Computed values

According to r2SCAN + SOC, n-type conduction in CaY₂F₈ in Fmm2, #42 has an absolute Seebeck coefficient S(T = 900 K) at doping level N = 1e+18 cm⁻³ of -586 uV/K, an absolute Seebeck coefficient S(T = 900 K) at doping level N = 1e+19 cm⁻³ of -389 uV/K, an absolute Seebeck coefficient S(T = 900 K) at doping level N = 1e+20 cm⁻³ of -203 uV/K and an absolute Seebeck coefficient S(T = 900 K) at doping level N = 1e+21 cm⁻³ of -85 uV/K.
According to r2SCAN + SOC, n-type conduction in Se₂S in C2, #5 has an absolute Seebeck coefficient S(T = 900 K) at doping level N = 1e+18 cm⁻³ of -704 uV/K, an absolute Seebeck coefficient S(T = 900 K) at doping level N = 1e+19 cm⁻³ of -509 uV/K, an absolute Seebeck coefficient S(T = 900 K) at doping level N = 1e+20 cm⁻³ of -318 uV/K and an absolute Seebeck coefficient S(T = 900 K) at doping level N = 1e+21 cm⁻³ of -161 uV/K.
According to r2SCAN + SOC, p-type carriers in LiSr₂Si₃ in Fddd, #70 (remark: The undoped crystal's own electrons and holes change the coefficient by 10 μV/K or more up to 10²⁰ per cm³ at 300 K, up to 10²⁰ at 600 K and up to 10²¹ at 900 K, and the second set's often at heavier doping and lower temperature too. Those values, of which some even have their sign reversed, hang on the gap, and on giving electrons and holes the same relaxation time. r2SCAN usually makes a gap too narrow. HSE06 gives these bands no gap) has an absolute Seebeck coefficient S(T = 900 K) at doping level N = 1e+18 cm⁻³ of -46 uV/K, an absolute Seebeck coefficient S(T = 900 K) at doping level N = 1e+19 cm⁻³ of -43 uV/K, an absolute Seebeck coefficient S(T = 900 K) at doping level N = 1e+20 cm⁻³ of -20 uV/K and an absolute Seebeck coefficient S(T = 900 K) at doping level N = 1e+21 cm⁻³ of 60 uV/K.
According to r2SCAN + SOC, p-type carriers in AgZnAsO₄ in I-4, #82 has an absolute Seebeck coefficient S(T = 900 K) at doping level N = 1e+18 cm⁻³ of 821 uV/K, an absolute Seebeck coefficient S(T = 900 K) at doping level N = 1e+19 cm⁻³ of 632 uV/K, an absolute Seebeck coefficient S(T = 900 K) at doping level N = 1e+20 cm⁻³ of 433 uV/K and an absolute Seebeck coefficient S(T = 900 K) at doping level N = 1e+21 cm⁻³ of 233 uV/K.
According to r2SCAN + SOC, holes in Ba3SrTa2O9 in P63/m (remark: The holes are so heavy that they may hop rather than move in bands, which the calculation assumes) has an absolute Seebeck coefficient S(T = 900 K) at doping level N = 1e+18 cm⁻³ of 858 uV/K, an absolute Seebeck coefficient S(T = 900 K) at doping level N = 1e+19 cm⁻³ of 660 uV/K, an absolute Seebeck coefficient S(T = 900 K) at doping level N = 1e+20 cm⁻³ of 461 uV/K and an absolute Seebeck coefficient S(T = 900 K) at doping level N = 1e+21 cm⁻³ of 261 uV/K.
According to r2SCAN + SOC, holes in NiAs-type BaO in P63/mmc has an absolute Seebeck coefficient S(T = 900 K) at doping level N = 1e+18 cm⁻³ of 860 uV/K, an absolute Seebeck coefficient S(T = 900 K) at doping level N = 1e+19 cm⁻³ of 662 uV/K, an absolute Seebeck coefficient S(T = 900 K) at doping level N = 1e+20 cm⁻³ of 464 uV/K and an absolute Seebeck coefficient S(T = 900 K) at doping level N = 1e+21 cm⁻³ of 269 uV/K.
According to r2SCAN + SOC, p-type carriers in ordered Zr₀.₅Ti₀.₅O₂ in I4₁/a, #88 has an absolute Seebeck coefficient S(T = 900 K) at doping level N = 1e+18 cm⁻³ of 841 uV/K, an absolute Seebeck coefficient S(T = 900 K) at doping level N = 1e+19 cm⁻³ of 643 uV/K, an absolute Seebeck coefficient S(T = 900 K) at doping level N = 1e+20 cm⁻³ of 445 uV/K and an absolute Seebeck coefficient S(T = 900 K) at doping level N = 1e+21 cm⁻³ of 252 uV/K.
At the HSE06 + SOC level, holes in LaGaOS2 in Pbcm shows an absolute Seebeck coefficient S(T = 900 K) at doping level N = 1e+18 cm⁻³ of 718 uV/K, an absolute Seebeck coefficient S(T = 900 K) at doping level N = 1e+19 cm⁻³ of 519 uV/K, an absolute Seebeck coefficient S(T = 900 K) at doping level N = 1e+20 cm⁻³ of 321 uV/K and an absolute Seebeck coefficient S(T = 900 K) at doping level N = 1e+21 cm⁻³ of 129 uV/K.
According to HSE06 + SOC, p-type carriers in ordered BaZr₀.₅Ti₀.₅O₃ in Fm-3m, #225 has an absolute Seebeck coefficient S(T = 900 K) at doping level N = 1e+18 cm⁻³ of 850 uV/K, an absolute Seebeck coefficient S(T = 900 K) at doping level N = 1e+19 cm⁻³ of 651 uV/K, an absolute Seebeck coefficient S(T = 900 K) at doping level N = 1e+20 cm⁻³ of 453 uV/K and an absolute Seebeck coefficient S(T = 900 K) at doping level N = 1e+21 cm⁻³ of 255 uV/K.
According to HSE06 + SOC, p-type carriers in cristobalite-type boron arsenate in I-4, #82 has an absolute Seebeck coefficient S(T = 900 K) at doping level N = 1e+18 cm⁻³ of 889 uV/K, an absolute Seebeck coefficient S(T = 900 K) at doping level N = 1e+19 cm⁻³ of 691 uV/K, an absolute Seebeck coefficient S(T = 900 K) at doping level N = 1e+20 cm⁻³ of 493 uV/K and an absolute Seebeck coefficient S(T = 900 K) at doping level N = 1e+21 cm⁻³ of 295 uV/K.
According to r2SCAN + SOC, n-type conduction in MgPSe₂S in C2/m, #12 has an absolute Seebeck coefficient S(T = 900 K) at doping level N = 1e+18 cm⁻³ of -717 uV/K, an absolute Seebeck coefficient S(T = 900 K) at doping level N = 1e+19 cm⁻³ of -519 uV/K, an absolute Seebeck coefficient S(T = 900 K) at doping level N = 1e+20 cm⁻³ of -322 uV/K and an absolute Seebeck coefficient S(T = 900 K) at doping level N = 1e+21 cm⁻³ of -135 uV/K.
At the r2SCAN + SOC level, electrons in brannerite-type CdV2O6 in C2/m shows an absolute Seebeck coefficient S(T = 900 K) at doping level N = 1e+18 cm⁻³ of -863 uV/K, an absolute Seebeck coefficient S(T = 900 K) at doping level N = 1e+19 cm⁻³ of -665 uV/K, an absolute Seebeck coefficient S(T = 900 K) at doping level N = 1e+20 cm⁻³ of -467 uV/K and an absolute Seebeck coefficient S(T = 900 K) at doping level N = 1e+21 cm⁻³ of -270 uV/K.
According to HSE06 + SOC, n-type conduction in Ca₃AsCl₃ in Pm-3m, #221 has an absolute Seebeck coefficient S(T = 900 K) at doping level N = 1e+18 cm⁻³ of -675 uV/K, an absolute Seebeck coefficient S(T = 900 K) at doping level N = 1e+19 cm⁻³ of -477 uV/K, an absolute Seebeck coefficient S(T = 900 K) at doping level N = 1e+20 cm⁻³ of -282 uV/K and an absolute Seebeck coefficient S(T = 900 K) at doping level N = 1e+21 cm⁻³ of -114 uV/K.
According to r2SCAN + SOC, n-type conduction in cadmium tetraphosphide in P2₁/c, #14 (remark: The undoped crystal's own electrons and holes change the coefficient by 10 μV/K or more up to 10¹⁸ per cm³ at 600 K and up to 10¹⁹ at 900 K, and the second set's often at heavier doping and lower temperature too. Those values hang on the gap, and on giving electrons and holes the same relaxation time. r2SCAN usually makes a gap too narrow. HSE06 gives these bands a gap of 1.03 eV) has an absolute Seebeck coefficient S(T = 900 K) at doping level N = 1e+18 cm⁻³ of -20 uV/K, an absolute Seebeck coefficient S(T = 900 K) at doping level N = 1e+19 cm⁻³ of -407 uV/K, an absolute Seebeck coefficient S(T = 900 K) at doping level N = 1e+20 cm⁻³ of -262 uV/K and an absolute Seebeck coefficient S(T = 900 K) at doping level N = 1e+21 cm⁻³ of -105 uV/K.
At the r2SCAN + SOC level, p-type carriers in ordered BaGe₂.₅Si₁.₅O₉ in P-6, #174 shows an absolute Seebeck coefficient S(T = 900 K) at doping level N = 1e+18 cm⁻³ of 790 uV/K, an absolute Seebeck coefficient S(T = 900 K) at doping level N = 1e+19 cm⁻³ of 592 uV/K, an absolute Seebeck coefficient S(T = 900 K) at doping level N = 1e+20 cm⁻³ of 393 uV/K and an absolute Seebeck coefficient S(T = 900 K) at doping level N = 1e+21 cm⁻³ of 195 uV/K.
At the HSE06 + SOC level, p-type carriers in Y₆PdBr₁₀ in P-1, #2 shows an absolute Seebeck coefficient S(T = 900 K) at doping level N = 1e+18 cm⁻³ of -201 uV/K, an absolute Seebeck coefficient S(T = 900 K) at doping level N = 1e+19 cm⁻³ of 303 uV/K, an absolute Seebeck coefficient S(T = 900 K) at doping level N = 1e+20 cm⁻³ of 292 uV/K and an absolute Seebeck coefficient S(T = 900 K) at doping level N = 1e+21 cm⁻³ of 106 uV/K.
At the HSE06 + SOC level, p-type carriers in ordered PtSe₀.₅S₀.₅ in P-4m2, #115 shows an absolute Seebeck coefficient S(T = 900 K) at doping level N = 1e+18 cm⁻³ of 779 uV/K, an absolute Seebeck coefficient S(T = 900 K) at doping level N = 1e+19 cm⁻³ of 585 uV/K, an absolute Seebeck coefficient S(T = 900 K) at doping level N = 1e+20 cm⁻³ of 389 uV/K and an absolute Seebeck coefficient S(T = 900 K) at doping level N = 1e+21 cm⁻³ of 202 uV/K.
According to HSE06 + SOC, electrons in K2SrBe2F8 in R-3m has an absolute Seebeck coefficient S(T = 900 K) at doping level N = 1e+18 cm⁻³ of -562 uV/K, an absolute Seebeck coefficient S(T = 900 K) at doping level N = 1e+19 cm⁻³ of -365 uV/K and an absolute Seebeck coefficient S(T = 900 K) at doping level N = 1e+20 cm⁻³ of -178 uV/K.
According to HSE06 + SOC, p-type carriers in bismuth triselenide in C2/m, #12 has an absolute Seebeck coefficient S(T = 900 K) at doping level N = 1e+18 cm⁻³ of -97 uV/K, an absolute Seebeck coefficient S(T = 900 K) at doping level N = 1e+19 cm⁻³ of 343 uV/K, an absolute Seebeck coefficient S(T = 900 K) at doping level N = 1e+20 cm⁻³ of 292 uV/K and an absolute Seebeck coefficient S(T = 900 K) at doping level N = 1e+21 cm⁻³ of 123 uV/K.
At the HSE06 + SOC level, p-type carriers in NaCl-type barium monotelluride shows an absolute Seebeck coefficient S(T = 900 K) at doping level N = 1e+18 cm⁻³ of 643 uV/K, an absolute Seebeck coefficient S(T = 900 K) at doping level N = 1e+19 cm⁻³ of 446 uV/K, an absolute Seebeck coefficient S(T = 900 K) at doping level N = 1e+20 cm⁻³ of 257 uV/K and an absolute Seebeck coefficient S(T = 900 K) at doping level N = 1e+21 cm⁻³ of 119 uV/K.
According to r2SCAN + SOC, electrons in MgCdZn2O4 in I-42m has an absolute Seebeck coefficient S(T = 900 K) at doping level N = 1e+18 cm⁻³ of -453 uV/K, an absolute Seebeck coefficient S(T = 900 K) at doping level N = 1e+19 cm⁻³ of -260 uV/K and an absolute Seebeck coefficient S(T = 900 K) at doping level N = 1e+20 cm⁻³ of -102 uV/K.
According to r2SCAN + SOC, electrons in Li3AuS2 in Ibam has an absolute Seebeck coefficient S(T = 900 K) at doping level N = 1e+18 cm⁻³ of -586 uV/K, an absolute Seebeck coefficient S(T = 900 K) at doping level N = 1e+19 cm⁻³ of -388 uV/K, an absolute Seebeck coefficient S(T = 900 K) at doping level N = 1e+20 cm⁻³ of -199 uV/K and an absolute Seebeck coefficient S(T = 900 K) at doping level N = 1e+21 cm⁻³ of -52 uV/K.
According to HSE06 + SOC, p-type carriers in Sr₅Bi₃F in I4/mcm, #140 has an absolute Seebeck coefficient S(T = 900 K) at doping level N = 1e+18 cm⁻³ of 27 uV/K, an absolute Seebeck coefficient S(T = 900 K) at doping level N = 1e+19 cm⁻³ of 103 uV/K and an absolute Seebeck coefficient S(T = 900 K) at doping level N = 1e+20 cm⁻³ of 124 uV/K.
According to HSE06 + SOC, n-type conduction in Li₂Sr₆Cr₂ON₈ in P-1, #2 has an absolute Seebeck coefficient S(T = 900 K) at doping level N = 1e+18 cm⁻³ of -752 uV/K, an absolute Seebeck coefficient S(T = 900 K) at doping level N = 1e+19 cm⁻³ of -554 uV/K, an absolute Seebeck coefficient S(T = 900 K) at doping level N = 1e+20 cm⁻³ of -357 uV/K and an absolute Seebeck coefficient S(T = 900 K) at doping level N = 1e+21 cm⁻³ of -168 uV/K.